First-principles data

- Mg2Ni3P in R-3m: r2SCAN meta-GGA volume of the unit cell (hexagonal axes) 226.8 Å³, number of formula units Z 3
- Al3Hf in Fmmm: SevenNet-0 (machine-learned potential) cell volume (32 atoms) 550.1 Å³
- Rh2InSi in P4/mmm: MACE-MPA-0 (machine-learned potential) volume of the conventional unit cell (Z = 1) 59.67 Å³
- montroydite (HgO) in Pnma: DFT-LDA unit cell volume (8 atoms) 114.3 Å³